Simulation summary

## H3CdSI3 [P1]
HSE06+D3 results
volume of the conventional unit cell (8 atoms): 243.2 Å³
volume per atom: 30.40 Å³

## Zr2CoNiBi2 [P-4m2]
MACE-MPA-0 (machine-learned potential) results
volume of the conventional unit cell: 121.5 Å³
number of atoms in the cell: 6

## WMoRuCu [Pmm2]
HISS+SOC results
volume of the conventional unit cell (4 atoms): 55.86 Å³

## PbCdTe2 [R-3m]
PET-MAD-S 1.6 (machine-learned potential) results
volume of the conventional unit cell (hexagonal axes): 377.4 Å³
number of formula units Z: 3
volume per atom: 31.45 Å³

## Ni(ClO3)2 [P21/c]
r²SCAN+U results
volume of the conventional unit cell (18 atoms): 235.6 Å³
volume per atom: 13.09 Å³

## GeSn5N8 [F-43m]
PBEsol results
volume of the conventional unit cell (56 atoms): 709.0 Å³

## AgCu8 [R-3]
PBEsol results
volume of the conventional unit cell (hexagonal axes, 27 atoms): 322.9 Å³

## B2 RhAl [Pm-3m]
PBE results
volume of the conventional unit cell: 27.12 Å³
number of formula units Z: 1

## WMoRu3Co3 [Pm]
PBE results
volume of the conventional unit cell: 103.8 Å³
number of formula units Z: 1

## Au2CuSn3 [P-3m1]
PET-MAD-S 1.6 (machine-learned potential) results
volume of the conventional unit cell: 257.7 Å³
number of formula units Z: 2

## Ba4Zr3PbO12 [Im-3m]
r2SCAN results
volume of the conventional unit cell: 602.3 Å³
number of formula units Z: 2

## V4InAlC2 [P-6m2]
MACE-MPA-0 (machine-learned potential) results
volume of the conventional unit cell (8 atoms): 101.6 Å³

## LiLaPtSn [P63mc]
PBE results
volume of the conventional unit cell (8 atoms): 179.8 Å³

## La3Ga5GeO14 [P3]
r2SCAN results
volume of the conventional unit cell: 297.6 Å³
number of formula units Z: 1
volume per atom: 12.94 Å³

## Bi2CoPdO5 [P2/m]
r²SCAN+U results
volume of the conventional unit cell: 253.6 Å³
number of formula units Z: 2

## Li2TeO4 [P2/c]
r2SCAN results
volume of the conventional unit cell (14 atoms): 150.8 Å³

## CaLaS2 [R-3m]
OFR2 results
volume of the conventional unit cell (hexagonal axes): 282.2 Å³
number of formula units Z: 3

## Ca2ZnSi [Amm2]
r2SCAN results
volume of the conventional unit cell (8 atoms): 201.5 Å³

## HfTa2CN2 [I4mm]
r2SCAN results
volume of the conventional unit cell (Z = 2): 134.3 Å³

## La2CoNiO6 [R-3]
PBEsol results
remark: doubtful
volume of the conventional unit cell (hexagonal axes, 30 atoms): 329.4 Å³

## CmPS3 [P2_1/m]
r²SCAN+rVV10 results
volume of the conventional unit cell (10 atoms): 203.2 Å³
volume per atom: 20.32 Å³

## Zn8N4HF3 [C222]
PET-MAD-S 1.6 (machine-learned potential) results
volume of the conventional unit cell (Z = 2): 344.9 Å³

## BaTiTeO6 [P312]
PBE results
volume of the conventional unit cell: 140.0 Å³
number of formula units Z: 1

## BaAu5 [P6/mmm]
rSCAN results
volume of the conventional unit cell: 134.4 Å³
number of formula units Z: 1